When Mg3ZnS4 (P-43m) is calculated with AMSET without the carriers' screening of phonons (r2SCAN's bands fitted to HSE06's, with spin-orbit coupling), the POP share of the total electron scattering rate at 600 K (pure crystal) is 95 %, the n-type power factor anisotropy at 600 K (AMSET, best-axis peak over worst-axis value at the same doping) is 1.0, the (S²σ)_max along the best-performing axis (n-type, T = 600 K, AMSET) is 2.8 μW/(cm K²), the n-type electrical conductivity from AMSET at a carrier density of 10¹⁹ cm⁻³ and T = 600 K is 54 S/cm and the electron mobility at n = 10¹⁹ cm⁻³ and 600 K (AMSET) is 34 cm²/(V s).